Simulation summary

Within DFT-r2SCAN, Na2P2S6 (space group P2_1/m) is found to have an elastic constant (C44) of 7.6 GPa, an elastic constant (C55) of 2.3 GPa, an elastic constant (C66) of 3.9 GPa, an elastic constant (C15) of 1.9 GPa, an elastic constant (C25) of 1.4 GPa and an elastic constant (C35) of -3.5 GPa.
Within DFT-r2SCAN, Au2Pd6Ti (space group Fmmm) is found to have a field gradient Vzz (Ti) of 0.66 ×10²¹ V/m², a field gradient's asymmetry (Ti) of 0.67, a quadrupole coupling size (Ti) of 3.96 MHz and a highest NQR line (Ti) of 0.809 MHz.
Mg8Pt2Ga (space group C2/m) was studied in DFT-r2SCAN, where its interband ε2 (0.5 eV) equals 104, its interband ε2 (0.75 eV) equals 69, its interband ε2 (1 eV) equals 48, its interband ε2 (1.25 eV) equals 32, its interband ε2 (1.5 eV) equals 26 and its interband ε2 (2 eV) equals 19.
Hf3Pd2Zn3 (space group P-62m) was studied in DFT-r2SCAN, where its absorption of a small sphere in water (400 to 700 nm) equals 16 μm²/μm³ and its absorption of a small sphere in water (700 to 1350 nm) equals 4.6 μm²/μm³.